First-principles data

## LiFe₂P₃O₁₀ [P2₁/m]
r²SCAN+U shifted to the HSE06 gap results
absorption threshold for vertical transitions at α = 1 μm⁻¹: 4.34 eV
calculated excess of the optical onset over the energy gap: 0.32 eV
absorption threshold for vertical transitions at α = 10 μm⁻¹: 7.30 eV
absorption coefficient at 589 nm from direct transitions: 0.00 per μm
ideal solar cell efficiency for a 0.5 μm thick absorber with direct absorption only: 0.0 %

## FrAl₂F₇ [P2/m]
r²SCAN shifted to the HSE06 gap results
absorption threshold for vertical transitions at α = 1 μm⁻¹: 9.14 eV
calculated excess of the optical onset over the energy gap: 0.41 eV
absorption threshold for vertical transitions at α = 10 μm⁻¹: 10.29 eV
absorption coefficient at 589 nm from direct transitions: 0.00 per μm
ideal solar cell efficiency for a 0.5 μm thick absorber with direct absorption only: 0.0 %

## CmSI [R3̄m]
r²SCAN+rVV10 shifted to the HSE06 gap results
absorption threshold for vertical transitions at α = 1 μm⁻¹: 3.65 eV
calculated excess of the optical onset over the energy gap: 0.27 eV
absorption threshold for vertical transitions at α = 10 μm⁻¹: 3.90 eV
absorption coefficient at 589 nm from direct transitions: 0.00 per μm
ideal solar cell efficiency for a 0.5 μm thick absorber with direct absorption only: 0.8 %

## C₇H₆AgF₃N₄O₃S [P2₁]
r²SCAN+rVV10 shifted to the HSE06 gap results
absorption threshold for vertical transitions at α = 1 μm⁻¹: 4.89 eV
calculated excess of the optical onset over the energy gap: 0.22 eV
absorption threshold for vertical transitions at α = 10 μm⁻¹: 5.30 eV
absorption coefficient at 589 nm from direct transitions: 0.00 per μm
ideal solar cell efficiency for a 0.5 μm thick absorber with direct absorption only: 0.0 %

## RbCuF3 [P4/mbm]
r²SCAN shifted to the HSE06 gap results
absorption threshold for vertical transitions at α = 1 μm⁻¹: 4.64 eV
calculated excess of the optical onset over the energy gap: 0.03 eV
absorption threshold for vertical transitions at α = 10 μm⁻¹: 4.64 eV
absorption coefficient at 589 nm from direct transitions: 0.00 per μm
ideal solar cell efficiency for a 0.5 μm thick absorber with direct absorption only: 0.0 %

## Na₄Y₃AsS₈ [R3̄m]
r²SCAN shifted to the HSE06 gap results
absorption threshold for vertical transitions at α = 1 μm⁻¹: 2.96 eV
calculated excess of the optical onset over the energy gap: 0.22 eV
absorption threshold for vertical transitions at α = 10 μm⁻¹: 3.10 eV
absorption coefficient at 589 nm from direct transitions: 0.00 per μm
ideal solar cell efficiency for a 0.5 μm thick absorber with direct absorption only: 4.6 %

## Mg₂SbO₂(AsO₄) [Cmcm]
r²SCAN shifted to the HSE06 gap results
absorption threshold for vertical transitions at α = 1 μm⁻¹: 5.03 eV
calculated excess of the optical onset over the energy gap: 0.64 eV
absorption threshold for vertical transitions at α = 10 μm⁻¹: 5.63 eV
absorption coefficient at 589 nm from direct transitions: 0.00 per μm
ideal solar cell efficiency for a 0.5 μm thick absorber with direct absorption only: 0.0 %

## C₈H₁₈N₂O₄ [P1̄]
r²SCAN+rVV10 shifted to the HSE06 gap results
absorption threshold for vertical transitions at α = 1 μm⁻¹: 7.24 eV
calculated excess of the optical onset over the energy gap: 0.47 eV
absorption threshold for vertical transitions at α = 10 μm⁻¹: 7.75 eV
absorption coefficient at 589 nm from direct transitions: 0.00 per μm
ideal solar cell efficiency for a 0.5 μm thick absorber with direct absorption only: 0.0 %

## K₃Li₂Ba₃Al₄O₂(BO₃)₆F [P6̄2c]
r²SCAN shifted to the HSE06 gap results
absorption threshold for vertical transitions at α = 1 μm⁻¹: 6.84 eV
calculated excess of the optical onset over the energy gap: 0.95 eV
absorption threshold for vertical transitions at α = 10 μm⁻¹: 7.92 eV
absorption coefficient at 589 nm from direct transitions: 0.00 per μm
ideal solar cell efficiency for a 0.5 μm thick absorber with direct absorption only: 0.0 %

## MnC₅O₅I [Cmcm]
r²SCAN+U+rVV10 shifted to the HSE06 gap results
absorption threshold for vertical transitions at α = 1 μm⁻¹: 3.91 eV
calculated excess of the optical onset over the energy gap: 0.17 eV
absorption threshold for vertical transitions at α = 10 μm⁻¹: 5.06 eV
absorption coefficient at 589 nm from direct transitions: 0.00 per μm
ideal solar cell efficiency for a 0.5 μm thick absorber with direct absorption only: 0.1 %

## NaYAs₂O₇ [C2]
r²SCAN shifted to the HSE06 gap results
absorption threshold for vertical transitions at α = 1 μm⁻¹: 5.98 eV
calculated excess of the optical onset over the energy gap: 0.19 eV
absorption threshold for vertical transitions at α = 10 μm⁻¹: 6.86 eV
absorption coefficient at 589 nm from direct transitions: 0.00 per μm
ideal solar cell efficiency for a 0.5 μm thick absorber with direct absorption only: 0.0 %

## Ca₄Ta₂O₉ [P6₃/m]
r²SCAN shifted to the HSE06 gap results
absorption threshold for vertical transitions at α = 1 μm⁻¹: 6.35 eV
calculated excess of the optical onset over the energy gap: 0.19 eV
absorption threshold for vertical transitions at α = 10 μm⁻¹: 6.58 eV
absorption coefficient at 589 nm from direct transitions: 0.00 per μm
ideal solar cell efficiency for a 0.5 μm thick absorber with direct absorption only: 0.0 %